Simulation summary

formula	symmetry	functional	remark	result
LaRuNAs	P4/nmm, No. 129	PBEsol+DMFT	-	electronic heat capacity coefficient γ 3.064 mJ/(mol K²)
MnFeAl4	P4/mmm	PBEsol+DMFT at 600 K with a fixed double counting	-	magnetic ions' share of the states at the poorer edge of the gap by DMFT, taken as 0 if there is no gap or a wide band sets it 0.00 %; electronic heat capacity coefficient by DMFT 40.08 mJ/(mol K²)
a-Sn₀.₇₈Zn₀.₁₅Ga₀.₀₇O₁.₈₁₅	-	r²SCAN+rVV10	a learned potential made the glass	vibrational entropy at 300 K 2.41 k_B per atom; zero-point energy 67.8 meV/atom
Mg₁₇RhAl₁₁	Cm, No. 8	r2SCAN	-	energy above hull 20 meV/atom; cohesive energy 2.64 eV/atom; states at Fermi level 0.33 per eV per atom; unenhanced Sommerfeld coefficient 22.3 mJ/(mol K²); density 2.41 g/cm³
Y₃Hf₃Rh₉Si₂	P6̄2m, No. 189	r2SCAN	-	energy above hull 0.0 meV/atom; cohesive energy 6.31 eV/atom; states at Fermi level 0.25 per eV per atom; unenhanced Sommerfeld coefficient 9.9 mJ/(mol K²); density 10.19 g/cm³; formation energy with spin-orbit coupling -1.028 eV/atom
Sr₅Co₂N₄	P4/ncc, No. 130	r2SCAN	-	isochoric heat capacity (50 K) 69 J/(mol K); isochoric heat capacity (100 K) 150 J/(mol K); isochoric heat capacity (200 K) 214 J/(mol K); isochoric heat capacity (298 K) 240 J/(mol K); isochoric heat capacity (600 K) 264 J/(mol K); isochoric heat capacity (1000 K) 271 J/(mol K)
Sr₂SiSe₂S₂	P2₁/m, No. 11	r²SCAN+rVV10	-	isochoric heat capacity (50 K) 60.9 J/(mol K); isochoric heat capacity (100 K) 107.8 J/(mol K); isochoric heat capacity (200 K) 144.9 J/(mol K); isochoric heat capacity (298 K) 158.9 J/(mol K); isochoric heat capacity (600 K) 170.1 J/(mol K); isochoric heat capacity (1000 K) 172.9 J/(mol K)
KPu₂SnCl₈	P2/m, No. 10	r²SCAN+U	-	energy above hull 133 meV/atom; states at Fermi level 0.43 per eV per atom; unenhanced Sommerfeld coefficient 12.1 mJ/(mol K²); density 3.99 g/cm³; states at Fermi level with spin-orbit coupling 0.46 per eV per atom
CaSn5O11	Cmcm	r²SCAN, harmonic	-	vibrational entropy at 298 K by r2SCAN 338 J/(mol K); highest phonon at Γ without the LO shift by r2SCAN 809 cm⁻¹; most imaginary phonon (negative, or 0 if there is none) by r2SCAN 0 cm⁻¹; lowest optical phonon at Γ (negative if imaginary) by r2SCAN 43 cm⁻¹; mean phonon frequency by r2SCAN 359 cm⁻¹; zero-point energy by r2SCAN 66.8 meV per atom
WRh6Zn5	Cmmm	r2SCAN	-	energy above hull 0.0 meV/atom; cohesive energy 4.45 eV/atom; states at Fermi level 0.36 per eV per atom; unenhanced Sommerfeld coefficient 10.2 mJ/(mol K²); density 11.49 g/cm³; formation energy with spin-orbit coupling -0.449 eV/atom
YSc₄GaN₆	P3̄m1, No. 164	PET-OMAD-S (machine-learned potential)	-	lowest optical phonon at the zone centre (negative if imaginary) 81.37 cm⁻¹; mean linear thermal expansion coefficient at 300 K 9.172 10⁻⁶/K; mean Grüneisen parameter at 300 K 1.868; heat capacity at constant pressure at 300 K 238.9 J/(mol K); entropy at 298.15 K 222.7 J/(mol K)
ZnInGa6	Pmm2	r2SCAN	-	energy above hull 104 meV/atom; cohesive energy 2.51 eV/atom; states at Fermi level 0.34 per eV per atom; unenhanced Sommerfeld coefficient 6.40 mJ/(mol K²); density 5.98 g/cm³
Cr₄CoIr₃	I4/mmm, No. 139	r2SCAN	-	energy above hull 72 meV/atom; cohesive energy 5.12 eV/atom; states at Fermi level 1.24 per eV per atom; unenhanced Sommerfeld coefficient 23.36 mJ/(mol K²); density 13.32 g/cm³; formation energy with spin-orbit coupling -0.118 eV/atom
Ba2CoReO6	Fm-3m	r²SCAN+U	-	isochoric heat capacity (50 K) 44 J/(mol K); isochoric heat capacity (100 K) 104 J/(mol K); isochoric heat capacity (200 K) 175 J/(mol K); isochoric heat capacity (298 K) 208 J/(mol K); isochoric heat capacity (600 K) 237 J/(mol K); isochoric heat capacity (1000 K) 245 J/(mol K)
Ca₃IrSn₃	C2/m, No. 12	r2SCAN	-	energy above hull 0.0 meV/atom; cohesive energy 4.02 eV/atom; states at Fermi level 0.47 per eV per atom; unenhanced Sommerfeld coefficient 7.70 mJ/(mol K²); density 5.94 g/cm³; formation energy with spin-orbit coupling -0.708 eV/atom
LaMg₂Ag	Cmcm, No. 63	r2SCAN	-	energy above hull 0.0 meV/atom; cohesive energy 2.79 eV/atom; states at Fermi level 0.58 per eV per atom; unenhanced Sommerfeld coefficient 5.48 mJ/(mol K²); density 4.84 g/cm³
MgNdCo₂P₂	P3̄m1, No. 164	PBEsol+DMFT	-	electronic heat capacity coefficient γ 10.644 mJ/(mol K²)
half-Heusler TiPtGe	F-43m	r2SCAN	-	mean linear thermal expansion coefficient at 300 K 6.888 10⁻⁶/K; mean Grüneisen parameter at 300 K 1.593; heat capacity at constant pressure at 300 K 69.90 J/(mol K); entropy at 298.15 K 90.66 J/(mol K)
NiRhBi₂	P3̄m1, No. 164	r2SCAN	-	energy above hull 83 meV/atom; cohesive energy 3.75 eV/atom; states at Fermi level 0.58 per eV per atom; unenhanced Sommerfeld coefficient 5.48 mJ/(mol K²); density 11.93 g/cm³; formation energy with spin-orbit coupling -0.017 eV/atom
V2Zn	Fmmm	r2SCAN	-	cohesive energy 3.67 eV/atom; states at Fermi level 0.70 per eV per atom; unenhanced Sommerfeld coefficient 4.95 mJ/(mol K²); density 6.92 g/cm³
Gd₄Zr₃O₁₂	P1, No. 1	r2SCAN	-	isochoric heat capacity (50 K) 61 J/(mol K); isochoric heat capacity (100 K) 162 J/(mol K); isochoric heat capacity (200 K) 306 J/(mol K); isochoric heat capacity (298 K) 378 J/(mol K); isochoric heat capacity (600 K) 445 J/(mol K); isochoric heat capacity (1000 K) 464 J/(mol K)
BaAgGaSn₂	I4̄m2, No. 119	r2SCAN	-	energy above hull 31 meV/atom; cohesive energy 3.28 eV/atom; states at Fermi level 0.25 per eV per atom; unenhanced Sommerfeld coefficient 2.95 mJ/(mol K²); density 6.73 g/cm³; formation energy with spin-orbit coupling -0.427 eV/atom
Nb₂CrRu	Fm3̄m, No. 225	PET-OMAD-S (machine-learned potential)	-	lowest optical phonon at the zone centre (negative if imaginary) 191.7 cm⁻¹; mean linear thermal expansion coefficient at 300 K 6.918 10⁻⁶/K; mean Grüneisen parameter at 300 K 1.759; heat capacity at constant pressure at 300 K 93.76 J/(mol K); entropy at 298.15 K 116.04 J/(mol K)
Ti₈ON₄	P4̄m2, No. 115	r2SCAN	-	energy above hull 53 meV/atom; cohesive energy 6.27 eV/atom; states at Fermi level 0.60 per eV per atom; unenhanced Sommerfeld coefficient 18.3 mJ/(mol K²); density 5.05 g/cm³
MgPdAgIn	F-43m	r2SCAN	-	energy above hull 9 meV/atom; cohesive energy 3.20 eV/atom; states at Fermi level 0.28 per eV per atom; unenhanced Sommerfeld coefficient 2.68 mJ/(mol K²); density 8.36 g/cm³
Y₁₂Co₆Pt	Im3̄, No. 204	r2SCAN	-	energy above hull 81 meV/atom; cohesive energy 4.55 eV/atom; states at Fermi level 0.83 per eV per atom; unenhanced Sommerfeld coefficient 37.2 mJ/(mol K²); density 6.07 g/cm³; formation energy with spin-orbit coupling -0.151 eV/atom
HgInAsSe	R3m	r²SCAN, harmonic, at constant volume	-	harmonic heat capacity at 298 K by r2SCAN 96.0 J/(mol K)
CaMg₂P₂	P3̄m1, No. 164	PBEsol	-	lowest optical phonon at the zone centre (negative if imaginary) 164.7 cm⁻¹; mean linear thermal expansion coefficient at 300 K 12.49 10⁻⁶/K; thermal expansion coefficient across the c axis at 300 K 10.37 10⁻⁶/K; thermal expansion coefficient along the c axis at 300 K 16.73 10⁻⁶/K; mean Grüneisen parameter at 300 K 1.270; heat capacity at constant pressure at 300 K 113.35 J/(mol K)
Rb₂AgCaCl₆	P4/mmm, No. 123	r²SCAN+rVV10	-	energy above hull 46 meV/atom; cohesive energy 3.45 eV/atom; states at Fermi level 0.30 per eV per atom; unenhanced Sommerfeld coefficient 7.1 mJ/(mol K²); density 3.13 g/cm³
WNi₁₅Al₄	P4/mmm, No. 123	r2SCAN	-	energy above hull 1 meV/atom; cohesive energy 4.96 eV/atom; states at Fermi level 0.43 per eV per atom; unenhanced Sommerfeld coefficient 20.2 mJ/(mol K²); density 8.78 g/cm³; formation energy with spin-orbit coupling -0.356 eV/atom
Nb₂CuSi₂	Immm, No. 71	r2SCAN	-	energy above hull 24 meV/atom; cohesive energy 5.77 eV/atom; states at Fermi level 0.42 per eV per atom; unenhanced Sommerfeld coefficient 4.95 mJ/(mol K²); density 7.00 g/cm³
LaCu7O12	Im-3	r2SCAN	-	isochoric heat capacity (50 K) 34 J/(mol K); isochoric heat capacity (100 K) 130 J/(mol K); isochoric heat capacity (200 K) 294 J/(mol K); isochoric heat capacity (298 K) 380 J/(mol K); isochoric heat capacity (600 K) 464 J/(mol K); isochoric heat capacity (1000 K) 486 J/(mol K)